First-principles data

rVV10 predicts that Ca4GdO(BO3)3 in Cm has a B0 of 104 GPa. DFT-r2SCAN gives YRuAl11 in C2/m a B0 of 103 GPa. MACE-MPA-0 (machine-learned potential) predicts that Ti3Ru2Tl3 in P-62m has a B0 of 116 GPa. DFT-r2SCAN predicts that Cr2MnIrN in Pmm2 has a B0 of 172 GPa. DFT-r2SCAN predicts that TiFeCo2 in Fm-3m has a B0 of 180 GPa. DFT-r2SCAN gives NiAs-type ZrTe in P63/mmc a B0 of 99 GPa. DFT (LDA) predicts that Li5PTe in P4/mmm has a B0 of 38 GPa. MACE-MPA-0 (machine-learned potential) predicts that VMoMn2Co12 in Imm2 has a B0 of 173 GPa. DFT-r2SCAN predicts that Mg2PtO4 in Imma has a B0 of 156 GPa. r²SCAN+rVV10 predicts that ScGeTe4 in Cmc21 has a B0 of 26 GPa. DFT-r2SCAN predicts that Ti3TaN in Pm-3m has a B0 of 188 GPa. DFT-r2SCAN gives Ba4Fe2S4I5 in I4/m a B0 of 28 GPa.